Simulation summary

[r2SCAN meta-GGA] NaVSe2 (R-3m): per-axis rms displacement of Na atoms from equilibrium at 0 K = 0.071 angstrom, per-axis rms displacement of V atoms from equilibrium at 0 K = 0.048 angstrom, per-axis rms displacement of Se atoms from equilibrium at 0 K = 0.043 angstrom
[r2SCAN meta-GGA] In₇RhGeO₈ (F-43m): per-axis rms displacement of In atoms from equilibrium at 0 K = 0.037 angstrom, per-axis rms displacement of Rh atoms from equilibrium at 0 K = 0.031 angstrom, per-axis rms displacement of Ge atoms from equilibrium at 0 K = 0.035 angstrom, per-axis rms displacement of O atoms from equilibrium at 0 K = 0.056 angstrom
[r2SCAN meta-GGA] silver(III) oxide (Fdd2): per-axis rms displacement of Ag atoms from equilibrium at 0 K = 0.034 angstrom, per-axis rms displacement of O atoms from equilibrium at 0 K = 0.056 angstrom
[r2SCAN meta-GGA] NZP-type TlZr₂(PO₄)₃: per-axis rms displacement of Tl atoms from equilibrium at 0 K = 0.052 angstrom, per-axis rms displacement of Zr atoms from equilibrium at 0 K = 0.033 angstrom, per-axis rms displacement of P atoms from equilibrium at 0 K = 0.040 angstrom, per-axis rms displacement of O atoms from equilibrium at 0 K = 0.064 angstrom
[r2SCAN meta-GGA] SrIrGe₃ (I4mm): per-axis rms displacement of Sr atoms from equilibrium at 0 K = 0.042 angstrom, per-axis rms displacement of Ir atoms from equilibrium at 0 K = 0.030 angstrom, per-axis rms displacement of Ge atoms from equilibrium at 0 K = 0.043 angstrom
[r2SCAN+U] CoGaAlO₄ (P4₁): per-axis rms displacement of Co atoms from equilibrium at 0 K = 0.038 angstrom, per-axis rms displacement of Ga atoms from equilibrium at 0 K = 0.034 angstrom, per-axis rms displacement of Al atoms from equilibrium at 0 K = 0.042 angstrom, per-axis rms displacement of O atoms from equilibrium at 0 K = 0.050 angstrom
[r2SCAN meta-GGA] CsNp(PO₄)₂ (P-3): per-axis rms displacement of Cs atoms from equilibrium at 0 K = 0.052 angstrom, per-axis rms displacement of Np atoms from equilibrium at 0 K = 0.032 angstrom, per-axis rms displacement of P atoms from equilibrium at 0 K = 0.045 angstrom, per-axis rms displacement of O atoms from equilibrium at 0 K = 0.067 angstrom
[r2SCAN meta-GGA] rock-salt calcium sulfide (Fm-3m): per-axis rms displacement of Ca atoms from equilibrium at 0 K = 0.050 angstrom, per-axis rms displacement of S atoms from equilibrium at 0 K = 0.052 angstrom